First-principles data

Ga3AlPN2As [Pm] by r²SCAN -> average distance between P and its 4 nearest neighbours 2.340 angstrom, average distance between N and its 4 nearest neighbours 2.001 angstrom